Computed values

Within PET-OMAD-S (machine-learned potential), SSeSn2 in P4/mmm, tetragonal is found to have a unit cell volume of 100.0 Å³ and a number of atoms in the cell of 4.
Within DFT-r2SCAN, Ag4Cu10NiPt in Pm, monoclinic is found to have a unit cell volume of 211.4 Å³ and a number of atoms in the cell of 16.
Br3Rb2Tl in Immm, orthorhombic was studied in DFT-HSE06, where its unit cell volume (Z = 2) equals 491.8 Å³.
Within DFT-r2SCAN, CrMnRuSi in F-43m, cubic is found to have a unit cell volume (16 atoms) of 204.6 Å³.